First-principles data

We ran DFT (r2SCAN) on Na<sub>2</sub>AmO<sub>3</sub> [C2/c] and found that its E above hull is 0.0 meV atom⁻¹, its cohesive energy of the solid is 4.55 eV atom⁻¹, its volumetric mass density is 6.74 g/cm^3 and its DFT+SOC formation energy is -2.453 eV atom⁻¹.

When mobile electrons in Y<sub>2</sub>ZnO<sub>4</sub> [C2/m] is calculated with r2SCAN + SOC, the maximum power factor divided by relaxation time at room temperature is 3.1 ×10¹⁰ W/(m K² s), the maximum power factor divided by relaxation time at 600 K is 8.3 ×10¹⁰ W/(m K² s) and the maximum power factor divided by relaxation time at 900 K is 14 ×10¹⁰ W/(m K² s).

We ran DFT (r2SCAN) on YReB<sub>4</sub> [Pbam] and found that its yttrium 4d density of states at the Fermi energy per eV per yttrium atom is 0.27, its rhenium 5d density of states at the Fermi energy per eV per rhenium atom is 0.89 and its boron 2p density of states at the Fermi energy per eV per boron atom is 0.083.

When the (110) surface of SmCu4Ag [F-43m] is calculated with DFT (r2SCAN), the workfunction is 3.78 eV.

We ran hybrid DFT (HSE06) on a N substitutional on O (3-fold site) in SrMgS<sub>2</sub>O<sub>8</sub> [R-3] (1 in 24) and found that its lattice parameter a is 4.825 Å, its lattice parameter c is 21.61 Å, its ⟨d<sub>NN</sub>⟩ at the dopant site is 1.568 Å and its relative change in volume per atom is 0.878 %.

When InPS<sub>4</sub> [P2<sub>1</sub>/c] is calculated with r2SCAN+rVV10, the E above hull is 24 meV atom⁻¹, the cohesive energy of the solid is 3.55 eV atom⁻¹ and the volumetric mass density is 3.12 g/cm^3. In experiments on InPS4 (tetragonal, I-4), the density is 3.177 g/cm³ (calculated from X-ray cell).

We ran HISS on a Cu substitutional on Co in L21 MnCo<sub>2</sub>Al (1 in 16) and found that its mean density of states in a window of roughly ±0.4 eV centred on E<sub>F</sub> is 0.355 states/eV per atom, its spin polarization near E<sub>F</sub> is -35.04 %, its total magnetization of the cell is 46.5 μB and its largest local magnetic moment (spin contribution) is 3.714 μB.

We ran strained cells' levels (r2SCAN, without spin-orbit coupling) on OsSi<sub>2</sub> [Cmce] (temperature: 900, bands: hse06, carriers: electrons, doping: 19) and found that its electron deformation potential is 6.7 eV.